[DFT-r2SCAN] Ba₂Ti₃O₈ in C2/m, #12: cell volume (26 atoms) = 375.4 Å³
[DFT-r2SCAN] Ti₉V₉Zn₁₇Ga₃₇ in Immm, #71: unit-cell volume = 2118 Å³, number of formula units Z = 2, volume per atom = 14.71 Å³